B2 RhGa [Pm-3m, No. 221] was studied in r2SCAN, harmonic, at constant volume, where its harmonic heat capacity at 298 K by r2SCAN equals 47.2 J/(mol K). Within r2SCAN, harmonic, at constant volume, Li3Ge [Fm-3m, No. 225] is found to have a harmonic heat capacity at 298 K by r2SCAN of 85.6 J/(mol K). Cs2ZrSeCl4 [P4mm, No. 99] was studied in r2SCAN, harmonic, at constant volume, where its harmonic heat capacity at 298 K by r2SCAN equals 191.2 J/(mol K). Within r2SCAN, harmonic, at constant volume, sodium phosphate dibasic (Na2HPO4) [Pmn21, No. 31] is found to have a harmonic heat capacity at 298 K by r2SCAN of 129.6 J/(mol K). As measured, Na2HPO4 (P21/m) has a heat capacity of 32.34 cal/(mol K) (298.15 K, adiabatic calorimetry). Within r2SCAN+rVV10, harmonic, at constant volume, NaSn2Sb2 [R-3m] is found to have a harmonic heat capacity at 298 K by r2SCAN of 121.5 J/(mol K). Rh8Cu3AlSn4 [Pm-3m, No. 221] (element: Sn) was studied in r2SCAN, harmonic, at constant volume, where its harmonic heat capacity at 298 K by r2SCAN equals 378 J/(mol K). cubic perovskite caesium cadmium fluoride (CsCdF3) was studied in r2SCAN, harmonic, at constant volume, where its harmonic heat capacity at 298 K by r2SCAN equals 115.5 J/(mol K). Within r2SCAN, harmonic, at constant volume, Ti2RhGa8 [P4/mmm] is found to have a harmonic heat capacity at 298 K by r2SCAN of 261 J/(mol K).